Calculated properties

FeNiP in P4/nmm by r²SCAN -> volume of the conventional unit cell 68.16 Å³, number of atoms in the cell 6
BaCdSi2 in Amm2 by SevenNet-0 (machine-learned potential) (remark: doubtful: it relaxed to a cell whose proportions differ from the given one's by over 8%) -> volume of the conventional unit cell 209.7 Å³, number of formula units Z 2